Crystal	Symmetry	Functional	Remark	Net magnetic moment [μB per formula unit]
Ni12TiZr3	P-6m2, No. 187	r²SCAN	-	0.00
TbBi2O4Cl	P4/mmm	r2SCAN+D4	4f moments left out	0.00